DFT results

formula  space group  functional  remark  result
Ba4Pd2STe  Imma, No. 74  PBEsol  -  unit cell volume 1133 Å³; number of formula units Z 4
AgHf2Se4  P2/c, No. 13  r2SCAN+rVV10  -  unit cell volume 1684 Å³; number of atoms in the cell 70
InN2Y  Pmmm, No. 47  r2SCAN  -  unit cell volume (12 atoms) 164.1 Å³
ZrTl2Ga  I4/mmm  OFR2  -  unit cell volume (Z = 2) 171.3 Å³; volume per atom 21.41 Å³
Al8AsN2P4Sb  Amm2, No. 38  r2SCAN  -  unit cell volume 592.0 Å³; number of atoms in the cell 32
CdS3Zn2  P3m1, No. 156  r2SCAN  -  unit cell volume (Z = 2) 256.8 Å³
Li4Mn2P3  Imm2  r2SCAN  -  unit cell volume 290.9 Å³; number of formula units Z 2; volume per atom 16.16 Å³
CTe2  Ibam  rVV10  -  unit cell volume 398.1 Å³; number of formula units Z 4
F3OV  Aem2, No. 39  rev-vdW-DF2  doubtful  unit cell volume 253.9 Å³; number of formula units Z 4
Cd4S2SeTe  R3m  LDA+U  -  unit cell volume (hexagonal axes) 648.1 Å³; number of formula units Z 3
AlW2C2  Immm  SevenNet-l3i5 (machine-learned potential)  doubtful: it relaxed to a cell whose proportions differ from the given one's by over 8%  unit cell volume (10 atoms) 117.5 Å³
BaCaSr2Te4  P2/m, No. 10  r2SCAN  -  unit cell volume 304.5 Å³; number of atoms in the cell 8